Calculated properties

cesium palladium antimonide Cs2PdSb2 (space group Cmcm, #63); r2SCAN+rVV10; C_V at 50 K 81.5 J/(mol K); C_V at 100 K 107.5 J/(mol K); C_V at 200 K 119.5 J/(mol K); C_V at 298 K 122.5 J/(mol K); C_V at 600 K 124.0 J/(mol K); C_V at 1000 K 124.5 J/(mol K)
lanthanum iridium bromide La2IrBr (space group R-3m, #166); r2SCAN+rVV10; energy above hull (E_hull) 0.0 meV atom⁻¹; cohesive energy of the solid 5.75 eV/atom; DOS(E_F) 0.33 per eV per atom; bare Sommerfeld coefficient 3.12 mJ/(mol K²); crystal density 7.77 g/cc; E_form (SOC) -1.351 eV/atom
KN5 (space group Pnma); DFT (r2SCAN); C_V at 50 K 37.8 J/(mol K); C_V at 100 K 61.2 J/(mol K); C_V at 200 K 74.4 J/(mol K); C_V at 298 K 86.4 J/(mol K); C_V at 600 K 118.8 J/(mol K); C_V at 1000 K 136.2 J/(mol K)
V3AsTe3 (space group P63/m, #176); DFT (r2SCAN); vibrational entropy S_vib at T = 50 K 25.2 J/(mol K); vibrational entropy S_vib at T = 100 K 81.2 J/(mol K); vibrational entropy S_vib at T = 200 K 174.3 J/(mol K); vibrational entropy S_vib at T = 298 K 238.0 J/(mol K); vibrational entropy S_vib at T = 600 K 355.6 J/(mol K); vibrational entropy S_vib at T = 1000 K 444.5 J/(mol K)